First-principles data

* SbSe2 (C2/m, #12): r²SCAN+rVV10 unit-cell volume 352.3 Å³, number of atoms in the cell 12
* BaTe2O6 (Cmcm, #63): r2SCAN meta-GGA unit-cell volume 530.6 Å³, number of formula units Z 4
* HfSnS4 (hafnium tin sulfide) (Cmmm, #65): PET-OMAD-S (machine-learned potential) unit-cell volume (Z = 2) 269.1 Å³, volume per atom 22.42 Å³
* Ge2Bi2SeSTe3 (Cm, #8): DFT (PBEsol) unit-cell volume 521.1 Å³, number of formula units Z 2
* Au2ZnSiTe4 (I-42m, #121): optB88-vdW unit-cell volume (16 atoms) 495.1 Å³
* Sb2GaP2As (P3m1, #156): DFT (PBEsol) (remark: doubtful: it relaxed to a cell whose proportions differ from the given one's by over 8%) unit-cell volume 167.4 Å³, number of atoms in the cell 6
* YPt5 (P6/mmm): DFT (PBEsol) unit-cell volume 106.2 Å³, number of formula units Z 1, volume per atom 17.69 Å³
* Ca2Ge4Se3S3 (P2/m, #10): SevenNet-l3i5 (machine-learned potential) unit-cell volume 280.0 Å³, number of atoms in the cell 12